DFT results

1. LiLuNi₂B₈ (lithium lutetium nickel boride) (Amm2, no. 38): r²SCAN net moment per formula unit 0.00 μB
2. U₄Al₂C₃ (uranium aluminum carbide) (P4/mmm, no. 123): PBE net moment per formula unit 0.00 μB
3. ThIrZn intermetallic (Pnma, no. 62): r²SCAN net moment per formula unit 0.00 μB
4. dimanganese trisulfate (P1, no. 1): r²SCAN+U (remark: the magnetic order is undecided) net moment per formula unit 8.00 μB